1. antimony telluride in R3̄m: SevenNet-0+D3(BJ) (machine-learned potential) unit-cell volume (hexagonal axes) 470.2 Å³, number of atoms in the cell 15
2. YGe2TaO8 in I-4m2: DFT (LDA) volume of the unit cell (24 atoms) 281.8 Å³
3. NbZrBaNaO₆ in F4̄3m: MACE-MPA-0 (machine-learned potential) unit cell volume (40 atoms) 569.7 Å³, volume per atom 14.24 Å³
4. MnCs₂Te₂ in Ibam: DFT (r2SCAN) volume of the conventional unit cell 896.9 Å³, number of formula units Z 4, volume per atom 44.85 Å³
5. Cr₂Ti₃ in R3̄m: BEEF-vdW unit cell volume (hexagonal axes) 220.0 Å³, number of atoms in the cell 15
6. Ga₂In₂Te₃S₃ in Cm: rev-vdW-DF2 unit cell volume (20 atoms) 545.2 Å³
7. Mg₄Ca₅Sr in P4/mmm: SevenNet-l3i5 (machine-learned potential) volume of the unit cell 346.3 Å³, number of formula units Z 1
8. Ta3VS10 in Pmm2: DFT-PBE unit-cell volume 309.6 Å³, number of atoms in the cell 14, volume per atom 22.12 Å³